{"compound": "Y2IrSi (010) surface", "space_group": "Amm2, orthorhombic", "system": "10.3 Å thick film", "method": "r2SCAN meta-GGA", "calculated band gap [eV]": 0.00}
{"compound": "V2CoGa", "space_group": "P4/mmm, tetragonal", "method": "r2SCAN meta-GGA", "calculated band gap [eV]": 0.00}
{"compound": "La4Pd12Ge", "space_group": "Im-3m, cubic", "method": "r2SCAN meta-GGA", "calculated band gap [eV]": 0.00}
{"compound": "In4AlP4As", "space_group": "Imm2, orthorhombic", "system": "-1.5% (010) biaxial strain", "method": "r2SCANh", "calculated band gap [eV]": 1.74}
{"compound": "FeBr2", "space_group": "Ibam, orthorhombic", "method": "r2SCAN+U+rVV10", "calculated band gap [eV]": 2.86}
{"compound": "Sr(SH)2·2H2O", "space_group": "C2/m, monoclinic", "method": "HSE06 hybrid DFT", "calculated band gap [eV]": 4.97}
{"compound": "Ba3Mg2In2", "space_group": "Pbcm, orthorhombic", "method": "r2SCAN meta-GGA", "calculated band gap [eV]": 0.00}
{"compound": "Ba2NbIrO6", "space_group": "Fm-3m, cubic", "method": "HSE06 hybrid DFT", "calculated band gap [eV]": 2.99}
{"compound": "SrVF6", "space_group": "R-3m, rhombohedral", "system": "+1% (11-20) biaxial strain", "method": "HSE06 hybrid DFT", "remark": "doubtful: the cells may differ in a second way, such as a distortion that only some of them made, so their differences needn't come from the stated change", "calculated band gap [eV]": 3.28}
{"compound": "La3CrSe6", "space_group": "Pnnm, orthorhombic", "method": "HSE06 hybrid DFT", "calculated band gap [eV]": 0.64}
{"compound": "Mg31TiIrV15O72", "space_group": "P3, trigonal", "method": "HSE06 hybrid DFT", "calculated band gap [eV]": 1.74}
{"compound": "Sr2CrO4Cl", "space_group": "Pbcm", "method": "r2SCAN+U", "calculated band gap [eV]": 0.60}
{"compound": "Ta2O5", "space_group": "C2/m, monoclinic", "system": "-1.2% strain applied along the [100] axis", "method": "DD-r2SCANH", "calculated band gap [eV]": 5.71, "expt.": "unstrained Ta2O5 (phase not stated): band gap = 4.2 eV (300 K)"}
{"compound": "CaCdSi", "space_group": "P4/nmm, tetragonal", "system": "constrained to the CaMgSi lattice", "method": "HSE06 hybrid DFT", "calculated band gap [eV]": 0.00}
{"compound": "CoNi3Pd", "space_group": "P2_1/m, monoclinic", "method": "r2SCAN meta-GGA", "calculated band gap [eV]": 0.00}
{"compound": "In4S3Se2Te", "space_group": "Cm, monoclinic", "method": "HSE06+D3(BJ)", "calculated band gap [eV]": 0.00}
{"compound": "Rb6K12Tm5AgV12O48", "space_group": "C2/m", "method": "HSE06 hybrid DFT", "remark": "4f levels left out", "calculated band gap [eV]": 1.78}
{"compound": "EuNH", "space_group": "Pnma, orthorhombic", "method": "HSE06 hybrid DFT", "calculated band gap [eV]": 0.07}
{"compound": "ZnGa6Sn", "space_group": "P-1", "method": "HSE06 hybrid DFT", "calculated band gap [eV]": 0.00}
{"compound": "KB6", "space_group": "Pm-3m, cubic", "method": "r2SCAN0", "calculated band gap [eV]": 0.00}
{"compound": "Ag4Al3", "space_group": "Immm, orthorhombic", "system": "biaxially strained by +2% in the (001) plane, cell otherwise fixed", "method": "HSE06 hybrid DFT", "calculated band gap [eV]": 0.00}
{"compound": "NbPt2S6", "space_group": "C2/m, monoclinic", "method": "r2SCAN meta-GGA", "calculated band gap [eV]": 0.00}
{"compound": "La2Ir5Zn5", "space_group": "Pmmm", "method": "r2SCAN meta-GGA", "calculated band gap [eV]": 0.00}
{"compound": "Ni3Mn(PO4)4", "space_group": "Pm", "method": "HSE06 hybrid DFT", "calculated band gap [eV]": 0.66}